## tetragonal Sn(100)/cubic SrS(100) interface
r²SCAN+rVV10 results
remark: this method failed a lab check: work of separation
work of separation: 0.503 J/m²

## xenotime YPO4 [I41/amd]
r2SCAN results
field gradient Vzz (Y): -2.85 ×10²¹ V/m²
field gradient's asymmetry (Y): 0.00
field gradient Vzz (P): -0.88 ×10²¹ V/m²
field gradient's asymmetry (P): 0.00
field gradient Vzz (O): 9.00 ×10²¹ V/m²
field gradient's asymmetry (O): 0.15

## Cu2Cd0.5Co0.5SnS4 [I-42m], random alloy
r2SCAN results
energy of formation: -0.5 eV/atom

## Sc3AgGa3 [C2/m]
r2SCAN results
states at the Fermi level per eV per atom of its element (Sc 3d): 1.07
states at the Fermi level per eV per atom of its element (Ag 4d): 0.085
states at the Fermi level per eV per atom of its element (Ga 4s): 0.018
states at the Fermi level per eV per atom of its element (Ga 4p): 0.34

## Ca2FeNbO6 (calcium iron niobium oxide) [P21/c]
r²SCAN+U results
rms displacement along one axis at 298 K (Ca): 0.083 Å
rms displacement along one axis at 298 K (Fe): 0.064 Å
rms displacement along one axis at 298 K (Nb): 0.057 Å
rms displacement along one axis at 298 K (O): 0.080 Å

## BiAlBr6 (bismuth aluminum bromide) [P-1]
r²SCAN+rVV10 results
hole mass (at 5° from [011]): 2.4 m_e
hole mass (at 10° from [01−1]): 9.4 m_e
hole mass (at 5° from the normal to the bc plane): 19 m_e

## La6SiTe5 [C2/m]
r²SCAN+rVV10 results
volume: 33 Å³/atom

## Dy3CuO (dysprosium copper oxide) [Cmcm], (041) facet
r2SCAN results
work function: 3.2 eV